First-principles data

Q: What does r2SCAN give for Sr6TiRu2O12 (C2/m, no. 12)?
A: The c-axis hole mass m_h,c is 2.8 m₀, the effective mass of holes in the b direction is 34 m₀ and the hole effective mass along a* is 43 m₀.

Q: What does PET-OMat-S (machine-learned potential) give for Na2LiCa6N3Te3 (C2/m, no. 12)?
A: The B_0 is 50 GPa.